Cd1 Co2 In2 Mg1 Ni2 (No. 115), P = 8 GPa by PBEsol+DMFT → electronic specific heat coefficient 13.016 mJ/(mol K²)
Cu2 Ni1 O2 (No. 166) by PBEsol+DMFT → electronic specific heat coefficient 11.190 mJ/(mol K²)
Hf3 N6 V1 Zr2 (No. 156), (0001)-plane biaxial strain: +2%, cell clamped out of plane by PBEsol+DMFT → electronic specific heat coefficient 43.57 mJ/(mol K²)
NiAu2AgIn (P3m1) by PBEsol+DMFT → electronic specific heat coefficient 7.595 mJ/(mol K²)
Ir1 Pt1 Ru1 V1 (No. 47), at the lattice parameters of VFeIrPt by PBEsol+DMFT → electronic specific heat coefficient 5.500 mJ/(mol K²)
Ba2 Mo2 O5 P1 (No. 123) by PBEsol+DMFT → electronic specific heat coefficient 9.67 mJ/(mol K²)
Al1 Co2 Ni1 Pt2 (No. 12) by PBEsol+DMFT → electronic specific heat coefficient 120.12 mJ/(mol K²)
CuAl2-type Fe2B, P = 8 GPa by PBEsol+DMFT → electronic specific heat coefficient 39.18 mJ/(mol K²); vs lab value: Fe2B (I4/mcm) at ambient pressure: Sommerfeld coefficient 10.641 mJ/(mol K²)
Al1 Co1 Fe1 Ga1 Ni2 Ti2 (No. 25), superlattice, 1/1 stacking by PBEsol+DMFT → electronic specific heat coefficient 23.104 mJ/(mol K²)
Nb5Si3 (I4/mcm), at 12 GPa by PBEsol+DMFT → electronic specific heat coefficient 7.504 mJ/(mol K²)
TaRu3 (P63/mmc) by PBEsol+DMFT → electronic specific heat coefficient 14.284 mJ/(mol K²)
Nb2 Re1 S8 Zr1 (No. 156), biaxial ε∥ = +0.8%, (0001) plane by PBEsol+DMFT (remark: doubtful: the k-mesh, or the interpolation on it, may be too coarse) → electronic specific heat coefficient 22.55 mJ/(mol K²)